Simulation summary

| Compound | Symmetry | System | Functional | Calculated band gap [eV] | experimental value |
|---|---|---|---|---|---|
| Pb5SSe2Te2 | R-3m | R-3m-type order, 43% pairs of dissimilar atoms | r²SCAN | 0.80 | - |
| Ga3InPSb3 | Pmm2 | keeping the InAl3PSb3 lattice | HSE06 | 0.52 | - |
| FeHf3Sc3As2 | P-62m | - | r²SCAN | 0.00 | - |
| MoTaSe4 | P-6m2 | - | HSE06 | 0.00 | - |
| Sn2CaSb2 | Cmcm | - | HSE06 | 0.00 | - |
| delafossite CuLaO2 | R-3m | under uniaxial strain of +2% in the [11-20] direction | HSE06 | 3.79 | - |
| Pu3PbTl4O12 | Im-3m | - | r2SCAN+U | 1.18 | - |
| FrRb4F5 | C2/m | - | HSE06 | 7.15 | - |
| Ca3PbSe4 | Pmmm | - | HSE06 | 2.41 | - |
| RbN3 | R-3m | - | DD-PBE0 | 7.51 | - |
| Cs3HSe2O8 | C2/m | - | GW (G₀W₀@r2SCAN) | 7.68 | - |
| RhLi4GeO6 | C2 | - | HSE06 | 1.72 | - |
| CuGaTeS | Cc | - | HSE12s | 1.87 | - |
| Cs3SrAg2S7C7N7 | I-42m | - | HSE06 | 4.52 | - |
| InNaO2 | R3m | - | mBJ | 4.28 | InNaO2 (R-3m): band gap 3.9 eV (powder) |
| MnBa2O3 | C2/c | - | HSE06 | 3.49 | - |
| GeAs2Te4 | R-3m | R-3m-type order, 20% pairs of dissimilar atoms | HSE06 | 0.00 | - |
| CaZn | R-3m | - | HSE06 | 0.00 | - |
| PtTa | Pmma | - | HSE06 | 0.00 | PtTa (phase not stated): band gap 0 eV (a metal, no gap) |
| Ti2Se | P6_3/mmc | keeping the Hf2Se lattice | HISS | 0.00 | - |
| InGa3S6 | C2/m | - | r2SCAN+rVV10 | 1.49 | - |
| YFe0.75Ti0.25O3 | Pnma | statistically disordered mixed crystal | HSE06 | 1.57 | - |
| IrPTe | P2_13 | (001) facet, 15.1 Å thick film | HSE06 | 0.91 | - |
| BiSb | Pmma | - | HSE06 | 0.00 | - |